## Ni3Cu2 in R-3m, (0001) surface
r2SCAN meta-GGA results
remark: on (0001), next to Cu
ΔE‡_diss(H2O*, r²SCAN): 1.26 eV
energy barrier for dissociating gaseous H2O on the surface (r²SCAN): 1.00 eV
energy of dissociatively adsorbed H2O with adjacent fragments, using the r²SCAN functional: 0.12 eV
energy of the H2O dissociation transition state with the r2SCAN functional: 1.00 eV

## ordered Hf0.5Zr0.5N in #166, (10-14) slab
r2SCAN meta-GGA results
remark: on (10−14), O next to Zr, H to N and Zr
ΔE‡_diss(H2O*, r²SCAN): 0.24 eV
energy of the H2O dissociation transition state with the r2SCAN functional: -0.459 eV